DFT results

Calculations on kesterite-type Cu$_2$ZnGeTe$_4$ with DFT-r2SCAN yield a volume of the conventional unit cell (Z = 2) of 434.9 Å³.